Computed values

Task: estimate the r2SCAN result for Sc₆Co₃NiZn₂ (space group I4mm) (remark: doubtful).
Answer: volume of the unit cell 399.0 Å³ and number of atoms in the cell 24

Task: estimate the PET-OMAD-S (machine-learned potential) result for Ga₃NAs₂ (space group I4̄m2).
Answer: unit cell volume (12 atoms) 219.8 Å³

Q: What does r2SCAN give for Heusler TmAu2In (space group Fm-3m)?
A: The unit cell volume is 335.7 Å³, the number of atoms in the cell is 16 and the volume per atom is 20.98 Å³.

Task: estimate the r2SCAN+rVV10 result for NiRe₂O₈ (space group C2/m).
Answer: cell volume V 312.0 Å³ and number of formula units Z 2

Task: estimate the PBEsol result for GaBAsSb (space group P3m1).
Answer: volume of the conventional unit cell 77.72 Å³ and number of atoms in the cell 4

Task: estimate the PBEsol result for Ba₂In₆Cd (space group P3̄m1).
Answer: unit-cell volume 255.8 Å³ and number of formula units Z 1

Task: estimate the PBEsol result for Ca2ZrRuO6 (space group I4/m).
Answer: cell volume 242.0 Å³ and number of atoms in the cell 20

Q: What does r2SCAN give for ScHf₃N₂S₂ (space group P3m1)?
A: The unit cell volume (8 atoms) is 114.5 Å³.

Q: What does PBE give for Zn₃SSe₂ (space group P3m1)?
A: The conventional cell volume is 329.5 Å³ and the number of formula units Z is 2.

Q: What does PBEsol give for PdAlSn (space group F-43m)?
A: The unit cell volume is 231.8 Å³ and the number of atoms in the cell is 12.

Task: estimate the r2SCAN+rVV10 result for In₂SbSe (space group I4₁/amd).
Answer: conventional cell volume 416.3 Å³ and number of formula units Z 4

Task: estimate the r2SCAN result for Ni2AuIn2 (space group P4/mbm).
Answer: unit cell volume (Z = 2) 160.0 Å³

Task: estimate the r2SCAN0 result for half-Heusler LiCdP.
Answer: unit-cell volume (Z = 4) 223.8 Å³

Q: What does PBE0 give for pyrite-type SiO2 (space group Pa-3)?
A: The conventional cell volume (12 atoms) is 86.92 Å³.

Task: estimate the MACE-MPA-0 (machine-learned potential) result for MoCo₄Pt (space group F4̄3m).
Answer: unit cell volume 289.2 Å³ and number of atoms in the cell 24

Q: What does PBEsol give for Pb₂ZnTe₃ (space group P3̄m1)?
A: The cell volume V is 177.3 Å³, the number of formula units Z is 1 and the volume per atom is 29.55 Å³.

Q: What does PET-OMat-S (machine-learned potential) give for TaMo₆ (space group R3̄)?
A: The unit cell volume (hexagonal axes) is 338.0 Å³, the number of atoms in the cell is 21 and the volume per atom is 16.10 Å³.

Q: What does r2SCAN+rVV10 give for Ba₂Bi (space group I4/mmm)?
A: The conventional cell volume is 532.0 Å³ and the number of atoms in the cell is 12.

Q: What does MACE-MPA-0+D3(BJ) (machine-learned potential) give for In₃Al₃Sb₂P₂As₂ (space group Cm)?
A: The conventional cell volume is 627.6 Å³ and the number of atoms in the cell is 24.

Q: What does PBE give for PtAu (space group P4/mmm)?
A: The volume of the unit cell (2 atoms) is 33.33 Å³.

Task: estimate the r2SCAN result for SrNiBN (space group P4/nmm).
Answer: conventional cell volume 105.2 Å³ and number of formula units Z 2

Task: estimate the r2SCAN result for Zr₂Mn₂InGa (space group Cmcm).
Answer: cell volume V 439.9 Å³ and number of formula units Z 4

Q: What does PBE give for Heusler Co₂TiGa?
A: The unit-cell volume is 198.6 Å³ and the number of atoms in the cell is 16.

Task: estimate the r2SCAN+rVV10 result for BaSr₃Ni (space group I4mm).
Answer: unit cell volume (10 atoms) 450.3 Å³